1. InMo6S8 Chevrel phase: r²SCAN cell volume V (hexagonal axes, Z = 3) 835.2 Å³
2. TiPtPdZn (I-4m2): GGA-PBEsol cell volume V (Z = 2) 114.6 Å³
3. RbKMg2Sb2 (P4mm): PBEsol+D3(BJ) cell volume V 180.9 Å³, number of formula units Z 1
4. Al3AsPSb (Imm2, #44): revPBE cell volume V (12 atoms) 300.3 Å³